DFT results

RbKMnF6 in F-43m, spins up-up-down-down by Hartree-Fock (remark: doubtful: the k-mesh, or the interpolation on it, may be too coarse) -> relative total energy (ferromagnetic start = 0) -0.290 meV per Mn atom